First-principles data

optB88-vdW predicts that palladium monoselenide (R-3m, no. 166) has a volume of the conventional unit cell (hexagonal axes) of 246.0 Å³ and a number of atoms in the cell of 12.
r²SCAN+D3(BJ) gives ordered W0.25Mo0.75S2 (Pm, no. 6) a volume of the conventional unit cell of 218.2 Å³ and a number of atoms in the cell of 12.
DFT-r2SCAN gives GaAl5N4P2 (P3m1, no. 156) a volume of the conventional unit cell of 159.4 Å³ and a number of formula units Z of 1.
PET-MAD-S 1.6 (machine-learned potential) gives ordered PdGe0.5Si0.5 (Pmc21, no. 26) a volume of the conventional unit cell of 124.0 Å³ and a number of atoms in the cell of 8.
MACE-MPA-0+D3(BJ) (machine-learned potential) gives Sr2HfSnO6 (Fm-3m, no. 225) a volume of the conventional unit cell (Z = 4) of 548.3 Å³.
OFR2 gives Ca2Au3Ga (Pmm2, no. 25) a volume of the conventional unit cell (6 atoms) of 129.5 Å³ and a volume per atom of 21.58 Å³.
DFT-r2SCAN predicts that Y3Cu4Ge4 (Immm, no. 71) has a volume of the conventional unit cell (22 atoms) of 385.0 Å³.
PET-OMat-S (machine-learned potential) predicts that orthorhombic MgGeN2 (Pna21) has a volume of the conventional unit cell (16 atoms) of 193.4 Å³.
DFT-PBEsol gives LuNi2Si2 (I4/mmm, no. 139) a volume of the conventional unit cell of 141.1 Å³ and a number of atoms in the cell of 10.
vdW-DF3-opt2 gives Bi2CdS4 (C2/m, no. 12) a volume of the conventional unit cell (Z = 4) of 683.5 Å³ and a volume per atom of 24.41 Å³.
DFT-r2SCAN predicts that Bi2Si3O6(BO3)2 (I213, no. 199) has a volume of the conventional unit cell (Z = 4) of 1066 Å³.
r²SCAN+U gives Li2MnTeO6 (P-31c, no. 163) a volume of the conventional unit cell of 206.6 Å³ and a number of formula units Z of 2.
DFT-r2SCAN gives Co18Ni14IrCu8Au2 (R-3m, no. 166) a volume of the conventional unit cell (hexagonal axes) of 1447 Å³ and a number of formula units Z of 3.
r²SCAN+rVV10 predicts that Rb2Sb3Te6 (C2/m, no. 12) has a volume of the conventional unit cell of 850.5 Å³ and a number of formula units Z of 2.
EAM (force field) gives Al9Ni4Pt2 (R3, no. 146) a volume of the conventional unit cell (hexagonal axes, Z = 3) of 707.8 Å³ and a volume per atom of 15.73 Å³.
DFT-HSE06 predicts that K2TaNbO6 (Imm2, no. 44) has a volume of the conventional unit cell of 256.2 Å³ and a number of formula units Z of 2.
MACE-MPA-0 (machine-learned potential) gives TiPt2Al (P4/mmm) a volume of the conventional unit cell of 59.58 Å³, a number of atoms in the cell of 4 and a volume per atom of 14.90 Å³.
r²SCAN+rVV10 predicts that KGaRu2O6 (C2/m, no. 12) has a volume of the conventional unit cell of 289.2 Å³ and a number of formula units Z of 2.
r²SCAN+U predicts that Ni2NbO5 (I4mm, no. 107) has a volume of the conventional unit cell (Z = 2) of 225.6 Å³.
DFT-PBEsol gives MgCdZn2Te4 (P3m1, no. 156) a volume of the conventional unit cell of 246.4 Å³ and a number of formula units Z of 1.
DFT-HSE06 gives La17TmSc6O36 (P1, no. 1) a volume of the conventional unit cell (60 atoms) of 973.8 Å³.
DFT-r2SCAN predicts that BaAmO2 (R-3m, no. 166) has a volume of the conventional unit cell (hexagonal axes) of 219.0 Å³ and a number of formula units Z of 3.
HSE06+D3 gives 4H-stannic selenide (P63mc, no. 186) a volume of the conventional unit cell (6 atoms) of 161.1 Å³.
MACE-MPA-0 (machine-learned potential) gives RbRuO3 (R-3m, no. 166) a volume of the conventional unit cell (hexagonal axes) of 481.9 Å³ and a number of formula units Z of 6.